First-principles data

| Formula | Symmetry | System | Theory | Remark | Result |
|---|---|---|---|---|---|
| AlCu2Ir | I4/mmm | - | HSE06 hybrid DFT | - | calculated energy band gap 0.00 eV |
| SnZnHgO4 | P4_122 | - | derived from HSE06 and from an estimate of the branch point (r2SCAN) | - | shifted charge neutrality level (CNL) relative to the CBM 1.090 eV |
| Ca2Zn3Al | Fmmm | - | r2SCAN meta-GGA | - | ρλ product along the least favorable axis 15.5 ×10⁻¹⁶ Ω m² |
| MgRb2GeO4 | Pca2_1 | - | HSE06 hybrid DFT | - | calculated direct band gap 5.26 eV; crystal density 4.12 g/cm3; formation energy with respect to competing phases -11 meV atom⁻¹ |
| CoSc2Sb | P2_1/m | - | r2SCAN meta-GGA | - | Vzz(Co) 6.20 ×10²¹ V/m²; magnitude of e²qQ/h at the Co site 63.0 MHz; highest nuclear quadrupole resonance frequency of cobalt 13.5 MHz; Vzz(Sb) 8.63 ×10²¹ V/m²; antimony electric field gradient (EFG) asymmetry parameter 0.23 |
| Al7Ga24ScN32 | P1 | - | r2SCANh | - | calculated energy band gap 3.67 eV |
| Sc2O2Te | I4/mmm | - | r2SCAN meta-GGA | - | energy separation between the two highest valence bands 1.99 eV |
| Sr3Ti2VN6 | P4/nmm | double counting: following, bands: r2scan, kelvin: 600 | r2SCAN+DMFT at 600 K | - | minimum of the magnetic-ion character at the VBM and at the CBM (DMFT, 0 if gapless or if the gap is set by a wide band) 0.00 % |
| ordered Sb2Te1.5Se1.5(20-1) | Cm | - | r2SCAN+rVV10 | - | E_surf 0.35 J m-2 |
| tetragonal TiSrO3 | - | diffusion of interstitial Ni, charge state +2 | r2SCAN meta-GGA | At the highest saddle the closed shell isn't the lowest electronic state; If the spin changes on the way, to 2 unpaired electrons, the barrier in r2SCAN could be as low as 1.77 eV; If the spin changes on the way, to 2 unpaired electrons, the barrier in HSE06 could be as low as 1.78 eV; this method missed its lab check | Em (3D) 2.73 eV |
| tetragonal CuGaSe2(101)/tetragonal ZnSnP2(101) stack, lattice match 2 | - | - | r2SCAN+rVV10 | - | interface separation work (W_sep) 1.17 J m-2; closest approach of atoms across the junction 2.17 angstrom; interface dipole 0.04 eV |
| TbNiAl2 | Cmcm | (010) surface, ending in Tb over 2 Al | r2SCAN meta-GGA | - | vertical relaxation of surface terbium (negative towards the centre of the slab) -0.18 angstrom |
| Nb4SrO8 | Cm | - | r2SCAN meta-GGA | metallic, and in good metals electrons carry most of the heat | bulk-to-shear modulus ratio 1.71; longitudinal elastic wave velocity (vl) 7.09 km/s; transverse elastic wave velocity vt 4.06 km/s; average acoustic velocity 4.52 km/s; Debye temperature (ΘD) 577 K; minimum lattice thermal conductivity κ_min 1.6 W/m-K |
| MgBiAtO6 | P312 | - | r2SCAN meta-GGA | - | band gap Eg neglecting spin-orbit coupling (r2SCAN) 0.54 eV |
| L11 AgPt | R-3m | - | r2SCAN meta-GGA | - | formation energy -0.07 eV per atom |
| Bi3PdMg6 | P2_1/m | - | r2SCAN+rVV10 | - | average QTAIM atomic volume of Mg 8.7 Å³; average QTAIM atomic volume of Pd 52.6 Å³; average QTAIM atomic volume of Bi 50.7 Å³ |